Calculated properties

When Zn₄P₆N₁₂Te (I4̄3m, #217) is calculated with DFT-r2SCAN, the main component Vzz of the EFG tensor at Zn is -0.47 ×10²¹ V/m², the EFG asymmetry parameter η at the Zn site is 0.00, the abs(CQ) for Zn is 1.39 MHz, the highest Zn NQR frequency is 0.417 MHz, the main component Vzz of the EFG tensor at P is -0.71 ×10²¹ V/m² and the EFG asymmetry parameter η at the P site is 0.00.

When CsGaS3 (P21/c) is calculated with r2SCAN+rVV10, the main component Vzz of the EFG tensor at Cs is -4.61 ×10²¹ V/m², the EFG asymmetry parameter η at the Cs site is 0.77, the abs(CQ) for Cs is 0.383 MHz, the highest Cs NQR frequency is 0.077 MHz, the main component Vzz of the EFG tensor at Ga is 2.02 ×10²¹ V/m² and the EFG asymmetry parameter η at the Ga site is 0.80.

We ran r2SCAN+rVV10 on C₆H₁₈Cl₄MnN₂ (P2₁/c, #14) and found that its main component Vzz of the EFG tensor at N is 1.84 ×10²¹ V/m², its EFG asymmetry parameter η at the N site is 0.17, its abs(CQ) for N is 0.911 MHz, its highest N NQR frequency is 0.723 MHz, its main component Vzz of the EFG tensor at Mn is -2.71 ×10²¹ V/m² and its EFG asymmetry parameter η at the Mn site is 0.30.

When SrYb(OH)₂Br₂ (P3m1, #156) is calculated with DFT-r2SCAN, the main component Vzz of the EFG tensor at Sr is 7.32 ×10²¹ V/m², the EFG asymmetry parameter η at the Sr site is 0.00, the abs(CQ) for Sr is 54.0 MHz and the highest Sr NQR frequency is 8.99 MHz.

We ran DFT-r2SCAN on Ti₂FePdCu₂Al₂ (P4̄m2, #115) and found that its main component Vzz of the EFG tensor at Ti is -0.80 ×10²¹ V/m², its EFG asymmetry parameter η at the Ti site is 0.35, its abs(CQ) for Ti is 4.79 MHz, its highest Ti NQR frequency is 1.01 MHz, its main component Vzz of the EFG tensor at Fe is 0.21 ×10²¹ V/m² and its EFG asymmetry parameter η at the Fe site is 0.00.

When Ca₂Rh₂Al₃ (C2/m, #12) is calculated with DFT-r2SCAN, the main component Vzz of the EFG tensor at Ca is -3.94 ×10²¹ V/m², the EFG asymmetry parameter η at the Ca site is 0.25, the abs(CQ) for Ca is 3.89 MHz, the highest Ca NQR frequency is 0.828 MHz, the main component Vzz of the EFG tensor at Rh is -10.9 ×10²¹ V/m² and the EFG asymmetry parameter η at the Rh site is 0.17.

When TiNi (I4/mmm, #139) is calculated with DFT-r2SCAN, the main component Vzz of the EFG tensor at Ni is 1.68 ×10²¹ V/m², the EFG asymmetry parameter η at the Ni site is 0.37, the abs(CQ) for Ni is 6.58 MHz and the highest Ni NQR frequency is 3.37 MHz.

We ran r2SCAN+U on MnAlTeO₆ (C2/c, #15) and found that its main component Vzz of the EFG tensor at Mn is -4.93 ×10²¹ V/m², its EFG asymmetry parameter η at the Mn site is 0.58, its abs(CQ) for Mn is 39.3 MHz, its highest Mn NQR frequency is 11.1 MHz, its main component Vzz of the EFG tensor at Al is -2.02 ×10²¹ V/m² and its EFG asymmetry parameter η at the Al site is 0.37.

When CaCrP2O7 (P-1) is calculated with r2SCAN+U, the main component Vzz of the EFG tensor at Ca is 2.96 ×10²¹ V/m², the EFG asymmetry parameter η at the Ca site is 0.14, the abs(CQ) for Ca is 2.92 MHz, the highest Ca NQR frequency is 0.624 MHz, the main component Vzz of the EFG tensor at Cr is -4.18 ×10²¹ V/m² and the EFG asymmetry parameter η at the Cr site is 0.15.

We ran r2SCAN+U on Tutton salt Rb₂Mn(SO₄)₂·6H₂O and found that its main component Vzz of the EFG tensor at Rb is 1.62 ×10²¹ V/m², its EFG asymmetry parameter η at the Rb site is 0.56, its abs(CQ) for Rb is 5.23 MHz, its highest Rb NQR frequency is 2.74 MHz, its main component Vzz of the EFG tensor at Mn is -2.82 ×10²¹ V/m² and its EFG asymmetry parameter η at the Mn site is 0.55.

When CoIr2 (Pnma) is calculated with DFT-r2SCAN, the main component Vzz of the EFG tensor at Co is -2.37 ×10²¹ V/m², the EFG asymmetry parameter η at the Co site is 0.73, the abs(CQ) for Co is 24.1 MHz and the highest Co NQR frequency is 4.87 MHz.

We ran DFT-r2SCAN on Y₁₂Ni₅In (Immm, #71) and found that its main component Vzz of the EFG tensor at In is 2.97 ×10²¹ V/m², its EFG asymmetry parameter η at the In site is 0.57, its abs(CQ) for In is 55.4 MHz and its highest In NQR frequency is 8.98 MHz.

When La₄BiPSe₂ (P2/m, #10) is calculated with r2SCAN+rVV10, the main component Vzz of the EFG tensor at Bi is 3.25 ×10²¹ V/m², the EFG asymmetry parameter η at the Bi site is 0.74, the abs(CQ) for Bi is 33.1 MHz, the highest Bi NQR frequency is 5.27 MHz, the main component Vzz of the EFG tensor at P is 0.44 ×10²¹ V/m² and the EFG asymmetry parameter η at the P site is 0.24.

We ran DFT-r2SCAN on K₃OsO₄(OH)₂ (P2₁/m, #11) and found that its main component Vzz of the EFG tensor at H is 3.85 ×10²¹ V/m², its EFG asymmetry parameter η at the H site is 0.05, its abs(CQ) for H is 0.266 MHz and its highest H NQR frequency is 0.203 MHz.

We ran DFT-r2SCAN on Ti₁₀NiSnSb₄ (I422, #97) and found that its main component Vzz of the EFG tensor at Sb is 12.6 ×10²¹ V/m², its EFG asymmetry parameter η at the Sb site is 0.70, its abs(CQ) for Sb is 165 MHz and its highest Sb NQR frequency is 45.9 MHz.

When BaRhIn (Pnma, #62) is calculated with DFT-r2SCAN, the main component Vzz of the EFG tensor at Ba is 6.85 ×10²¹ V/m², the EFG asymmetry parameter η at the Ba site is 0.79, the abs(CQ) for Ba is 39.1 MHz, the highest Ba NQR frequency is 21.5 MHz, the main component Vzz of the EFG tensor at Rh is -5.64 ×10²¹ V/m² and the EFG asymmetry parameter η at the Rh site is 0.40.

We ran r2SCAN+rVV10 on Pu₄C₂Br₅ (C2/m, #12) and found that its main component Vzz of the EFG tensor at C is -1.77 ×10²¹ V/m² and its EFG asymmetry parameter η at the C site is 0.25.

We ran DFT-r2SCAN on Ti₃NbIn₂N₂ (P3m1, #156) and found that its main component Vzz of the EFG tensor at Nb is 3.65 ×10²¹ V/m², its EFG asymmetry parameter η at the Nb site is 0.00, its abs(CQ) for Nb is 28.3 MHz and its highest Nb NQR frequency is 4.71 MHz.

We ran DFT-r2SCAN on BaRhIrSi₂ (I4̄m2, #119) and found that its main component Vzz of the EFG tensor at Ba is -12.4 ×10²¹ V/m², its EFG asymmetry parameter η at the Ba site is 0.00, its abs(CQ) for Ba is 70.5 MHz, its highest Ba NQR frequency is 35.3 MHz and its EFG asymmetry parameter η at the Rh site is 0.00.

When Tl₃NbSe₂S₂ (Fmm2, #42) is calculated with r2SCAN+rVV10, the main component Vzz of the EFG tensor at S is -2.80 ×10²¹ V/m², the EFG asymmetry parameter η at the S site is 0.33, the abs(CQ) for S is 4.70 MHz and the highest S NQR frequency is 2.39 MHz.

We ran DFT-r2SCAN on Ti₂MoSi₆ (C222, #21) and found that its main component Vzz of the EFG tensor at Ti is -1.89 ×10²¹ V/m², its EFG asymmetry parameter η at the Ti site is 0.84, its abs(CQ) for Ti is 11.3 MHz, its highest Ti NQR frequency is 2.23 MHz, its main component Vzz of the EFG tensor at Mo is 2.33 ×10²¹ V/m² and its EFG asymmetry parameter η at the Mo site is 0.09.

When MgIrTlH₆ (P312, #149) is calculated with DFT-r2SCAN, the main component Vzz of the EFG tensor at H is 1.23 ×10²¹ V/m², the EFG asymmetry parameter η at the H site is 0.30, the abs(CQ) for H is 0.085 MHz and the highest H NQR frequency is 0.070 MHz.

When SrNiAgGe₂ (I4̄m2, #119) is calculated with DFT-r2SCAN, the main component Vzz of the EFG tensor at Sr is -0.05 ×10²¹ V/m², the EFG asymmetry parameter η at the Sr site is 0.00, the abs(CQ) for Sr is 0.362 MHz, the highest Sr NQR frequency is 0.060 MHz, the main component Vzz of the EFG tensor at Ni is 0.25 ×10²¹ V/m² and the EFG asymmetry parameter η at the Ni site is 0.00.

When Co₃Zn₂Ga₂ (R3̄m, #166) is calculated with DFT-r2SCAN, the main component Vzz of the EFG tensor at Zn is -3.55 ×10²¹ V/m², the EFG asymmetry parameter η at the Zn site is 0.10, the abs(CQ) for Zn is 10.5 MHz, the highest Zn NQR frequency is 3.14 MHz, the main component Vzz of the EFG tensor at Ga is 6.24 ×10²¹ V/m² and the EFG asymmetry parameter η at the Ga site is 0.03.

We ran r2SCAN+rVV10 on Ca2La2Sb2N (I4/mmm) and found that its main component Vzz of the EFG tensor at Ca is -7.98 ×10²¹ V/m², its EFG asymmetry parameter η at the Ca site is 0.13, its abs(CQ) for Ca is 7.87 MHz, its highest Ca NQR frequency is 1.68 MHz, its main component Vzz of the EFG tensor at La is -11.2 ×10²¹ V/m² and its EFG asymmetry parameter η at the La site is 0.00.

We ran DFT-r2SCAN on La₂Pd₈Sb (Amm2, #38) and found that its main component Vzz of the EFG tensor at La is -4.11 ×10²¹ V/m², its EFG asymmetry parameter η at the La site is 0.99, its abs(CQ) for La is 20.5 MHz, its highest La NQR frequency is 3.93 MHz, its main component Vzz of the EFG tensor at Sb is 5.65 ×10²¹ V/m² and its EFG asymmetry parameter η at the Sb site is 0.72.

When SrNi₃Sn₂ (C2/m, #12) is calculated with DFT-r2SCAN, the main component Vzz of the EFG tensor at Sr is -5.90 ×10²¹ V/m², the EFG asymmetry parameter η at the Sr site is 0.31, the abs(CQ) for Sr is 43.5 MHz and the highest Sr NQR frequency is 7.19 MHz.

We ran DFT-r2SCAN on ZrTiAl (Cmcm) and found that its main component Vzz of the EFG tensor at Zr is -0.66 ×10²¹ V/m², its EFG asymmetry parameter η at the Zr site is 0.13, its abs(CQ) for Zr is 2.79 MHz, its highest Zr NQR frequency is 0.834 MHz, its main component Vzz of the EFG tensor at Ti is 1.34 ×10²¹ V/m² and its EFG asymmetry parameter η at the Ti site is 0.32.

We ran DFT-r2SCAN on CaMgSi (P4/nmm) and found that its main component Vzz of the EFG tensor at Ca is 0.72 ×10²¹ V/m², its EFG asymmetry parameter η at the Ca site is 0.00, its abs(CQ) for Ca is 0.712 MHz, its highest Ca NQR frequency is 0.153 MHz, its main component Vzz of the EFG tensor at Mg is -0.162 ×10²¹ V/m² and its EFG asymmetry parameter η at the Mg site is 0.00.

When Fr₂NaPuAt₆ (Fm3̄m, #225) is calculated with r2SCAN+rVV10, the main component Vzz of the EFG tensor at Fr is -0.52 ×10²¹ V/m², the EFG asymmetry parameter η at the Fr site is 0.00, the main component Vzz of the EFG tensor at Na is 0.00 ×10²¹ V/m², the main component Vzz of the EFG tensor at At is 25.1 ×10²¹ V/m² and the EFG asymmetry parameter η at the At site is 0.19.

We ran DFT-r2SCAN on NdPt₂B (P6₂22, #180) and found that its main component Vzz of the EFG tensor at B is 0.95 ×10²¹ V/m², its EFG asymmetry parameter η at the B site is 0.49, its abs(CQ) for B is 0.932 MHz and its highest B NQR frequency is 0.484 MHz.